Calculations on Ba2SrPd4Sn3 (space group P-4m2) with r²SCAN yield a barium electric field gradient (V_zz) of -4.95 ×10²¹ V/m², an electric field gradient asymmetry η at the barium nucleus of 0.22, a Ba NQCC (absolute value) of 28.2 MHz, a highest NQR transition frequency for Ba of 14.2 MHz, a strontium electric field gradient (V_zz) of 10.6 ×10²¹ V/m² and an electric field gradient asymmetry η at the strontium nucleus of 0.00.
Calculations on the (11-1) surface of Al2Ge2O7 (space group C2/c) (ending in 2 O over AlO) with r²SCAN yield an O surface-atom displacement along the outward normal, referenced to the slab center of -0.01 Å.
Calculations on CaTiGe2O7 (space group C2) (+1% biaxial strain in the (001) plane) with HSE yield a maximum first-shell O–neighbour separation r_max of 1.939 Å and a strain perpendicular to the (001) plane of -0.986 %.
With r2SCAN+rVV10, we obtain for Hf3Sn5S12 (space group R-3m) a volume per atom of 23.2 A^3/atom.
Calculations on ZnAlON (space group Pmc21) with r2SCAN + SOC yield an undoped b-axis Seebeck coefficient at 900 K of -944 uV/K and a thermoelectric power of the undoped crystal parallel to the c axis at 900 K of -807 uV/K.
Calculations on F on O's site in FrSc(SeO4)2 (space group P-3) (site 2d at 1/3 2/3 0.13, in equilibrium with the phases into which the crystal would decompose) with r2SCAN with HSE06 band edges yield a defect formation energy E^f for a mid-gap Fermi level of 1.25 eV.
With PBEsol+DMFT, we obtain for CrSn4C5 (space group P3m1) a largest long-lived d-shell local moment in the paramagnetic state of 2.073 μ_B and a maximum short-time (τ = 0) d-shell moment of 2.613 μ_B.
Calculations on ScBiSb2Se2Te4 (space group Pm) ((010) in-plane biaxial strain of +1.5%, no out-of-plane cell relaxation) with rVV10 yield an energy relative to the unstrained structure of 3.038 meV atom⁻¹ and an average in-plane stress (σ_xx + σ_yy)/2 (tensile > 0) of 0.958 GPa.
With HSE, we obtain for In2MoSbO8 (space group Cmmm) a calculated band-gap energy of 2.67 eV.
With r2SCAN+D3(BJ)+SOC, we obtain for a BaPd2Ge(11-20) slab (space group P63/mmc) (10.9-Å-thick slab) (remark: doubtful) a density of electronic states g(E) within roughly 0.2 eV on either side of the Fermi level of 0.651 states/eV per atom.
With r2SCAN+U, we obtain for La3BiMn8O20 (space group Pm) a b-axis electron effective mass of 2.3 m_0 and a m_e* at 4° from [10−1] of 14 m_0.
Calculations on C14H17FN2O2S (space group P21) with r2SCAN+rVV10 yield a convex hull distance ΔE_hull of 244 meV atom⁻¹, a cohesive energy (E_coh) of 4.70 eV/atom and a density ρ of 1.46 g/cc.
With r²SCAN, we obtain for Sr5CaSb4 (space group C2/m) a non-SOC r2SCAN band gap of 0.24 eV.
Calculations on Sr2Sc2Bi2S (space group I4/mmm) with r2SCAN+rVV10 yield an E_form of -1.29 eV/atom.
Calculations on MgZrIrNi (space group F-43m) with PET-OMat-S (machine-learned potential) (remark: without LO-TO splitting) yield a highest-frequency Γ mode without LO–TO splitting of 293 1/cm.
With HSE, we obtain for TlSr2YCu2O7 (space group Pmm2) a magnitude of the largest Cu magnetic moment within atomic spheres of 0.67 μ_B.